orthorhombic SrCaMgP2 (Cmc21) by DFT-PBEsol (remark: without LO-TO splitting) -> highest Γ-point phonon frequency 349 cm-1
rhombohedral Mn6SbO12 (R-3) by r2SCAN+U -> average vibrational frequency of the manganese atoms 260 cm-1, average vibrational frequency of the antimony atoms 228 cm-1, average vibrational frequency of the oxygen atoms 421 cm-1